Computed values

BrFeI₂ [Imm2] | r²SCAN+U+rVV10 | volume of the unit cell (Z = 2): 273.6 Å³
AsRhSe [P2₁3] | DFT (PBEsol) | volume of the unit cell: 207.6 Å³ | number of atoms in the cell: 12
Hf3InN4 [Pm-3m] | DFT (r2SCAN) | volume of the unit cell (8 atoms): 96.04 Å³ | volume per atom: 12.01 Å³
rock-salt InN [Fm-3m] | WC | volume of the unit cell: 100.1 Å³ | number of atoms in the cell: 8 | volume per atom: 12.51 Å³
Bi₃Cd₂SbSi₂ [C2] | hybrid DFT (HSE06) | volume of the unit cell (16 atoms): 522.1 Å³
HfInLi₂Zn₂ [I4/mmm] | r²SCAN+SOC | volume of the unit cell: 400.7 Å³ | number of formula units Z: 4
Al₆AuSr [P4/mmm] | DFT (r2SCAN) | volume of the unit cell (8 atoms): 163.4 Å³
Cu₃Pt [Cmmm] | PET-OMAD-S (machine-learned potential) | volume of the unit cell: 99.44 Å³ | number of atoms in the cell: 8 | volume per atom: 12.43 Å³
ZrTiSe4 [P-4m2] | PET-OMAD-S (machine-learned potential) | volume of the unit cell: 132.1 Å³ | number of formula units Z: 1
Ag₃O₅Rb₁₂ [P3̄m1] | r²SCAN+rVV10 | volume of the unit cell: 532.2 Å³ | number of formula units Z: 1 | volume per atom: 26.61 Å³
La5Sn3O [P63/mcm] | DFT (r2SCAN) | volume of the unit cell (18 atoms): 527.2 Å³
Al₃LiN₆Sr₄ [Im3̄m] | DFT (r2SCAN) | volume of the unit cell (Z = 2): 503.4 Å³